When Ni in an interstitial position in non-crystalline Nb<sub>2</sub>O<sub>5</sub> (mean over sites) is calculated with r²SCAN (remark: the same calculation in HSE06 failed its lab check; a learned potential made the glass), the transition level above valence band (+3/+2) is 0.82 eV, the transition level above valence band (+2/+1) is 2.63 eV, the transition level above valence band (+1/0) is 3.22 eV and the transition level above valence band (+4/+2) is 0.57 eV. When Ga<sub>2</sub>MgGeN<sub>4</sub> [Pnma, orthorhombic] is calculated with r²SCAN, the density is 5.19 g/cm³, the energy above competing phases is 32 meV/atom and the cohesive energy is 4.46 eV/atom. When V3C [Cmcm] is calculated with r²SCAN, the nearest neighbours (V–C) is 2.13 Å. When FeTi4Ge2TaO16 [C2/m] is calculated with r2SCAN+U, the lowest optical vibration at Γ is 96 cm⁻¹.